Q: What does r2SCAN+U give for Mg30MnVO32 (space group P4/mmm)?
A: The gap slope with pressure is 42.6 meV/GPa, the calculated gap slope with log volume is -7.12 eV, the log moment slope with log volume is 0.02 and the hydrostatic bulk modulus is 167 GPa.

Q: What does r²SCAN give for Gd2HgPb3 (space group Cmmm)?
A: The net moment is 0.00 μB per atom.

Q: What does r²SCAN give for Ta2Ni9Cu (space group #123)?
A: The shear modulus is 99.8 GPa, the Young's modulus is 261 GPa, the Poisson ratio is 0.31, the density is 11.4 g/cm³ and the hydrostatic bulk modulus is 228 GPa.

Q: What does HSE give for Th2O(PO4)2 (space group #64)?
A: The calculated least direct gap is 6.95 eV.

Task: estimate the r2SCAN+rVV10 result for KNF5 (space group #12).
Answer: elastic constant (C44) 0.5 GPa, elastic constant (C55) 5.2 GPa, elastic constant (C66) 10.0 GPa, elastic constant (C15) 0.7 GPa, elastic constant (C25) -0.4 GPa and elastic constant (C35) 1.4 GPa

Q: What does MS2 give for ordered W0.5Mo0.5Co (space group #123)?
A: The energy of formation is 0.05 eV per atom.

Q: What does HSE give for substitutional Cl on the S site in Ag10Si3S11 (space group #2) (Wyckoff site 2i, x = 0.47, y = 0.5, z = 0.16)?
A: The transition level above valence band (+1/-1) is 1.73 eV and the transition level below conduction band (+1/-1) is 0.28 eV.

Q: What does r2SCAN+rVV10 give for LaSc5Sb6 (space group C2/m)?
A: The permittivity at 633 nm (ε1) is 8.1 and the permittivity at 633 nm (ε2) is 15.

Task: estimate the r2SCAN+rVV10 result for C30H36Cl4Mn2N6 (space group #2).
Answer: energy above hull 160 meV/atom, cohesive energy 4.75 eV/atom and density 1.55 g/cm³

Q: What does GGA-PBEsol give for RbCu3SSe (space group #156)?
A: The lowest optical phonon at the zone centre (negative if imaginary) is 66.52 cm⁻¹, the mean electronic relative permittivity is 5.910 and the long-wavelength refractive index (mean over directions) is 2.431.

Q: What does LDA give for SnSc4Te7 (space group P-3m1)?
A: The lowest optical phonon at the zone centre (negative if imaginary) is 16.48 cm⁻¹.

Task: estimate the r²SCAN result for LaCuO3 (space group #40).
Answer: isochoric specific heat at 298 K 0.394 J/(g K)

Q: What does rVV10 give for a two-dimensional crystal of Te2As2S (space group #2) (2 layers thick)?
A: The cleavage energy is 0.40 J/m².

Task: estimate the r²SCAN result for PrCr2Si2C (space group #123).
Answer: mean Bader basin volume (Pr) 18.5 Å³, mean Bader basin volume (Cr) 10.4 Å³, mean Bader basin volume (Si) 18.8 Å³ and mean Bader basin volume (C) 11.4 Å³

Q: What does r²SCAN give for Ta3Pb (space group #121) (ε_biax = -4.5% in the (110) plane)?
A: The lattice constant a is 10.72 Å, the lattice constant c is 5.444 Å, the density is 16.01 g/cm³, the mean distance to the nearest neighbour is 2.752 Å, the shortest distance from Ta to its first shell of neighbours is 2.638 Å and the longest distance from Ta to its first shell of neighbours is 3.325 Å.

Q: What does r2SCAN shifted to the HSE06 gap give for Cu2MnSnSeS3 (space group #8)?
A: The refractive index at 589 nm (at 46° from b) is 2.98, the refractive index at 589 nm (at 44° from a) is 3.02 and the refractive index at 589 nm (at 32° from c) is 3.34.